## IrAs$_3$ (110) grown on TiPtSn (110)
r²SCAN+rVV10 with HSE06 band edges results
valence offset (film less substrate): 0.781 eV
conduction offset (film less substrate): 0.304 eV